First-principles data

coesite (silica), (010) plane strained biaxially by -0.8% / HSE06 / longest distance from Si to its first shell of neighbours 1.621 Å / strain normal to the (010) plane 0.379 %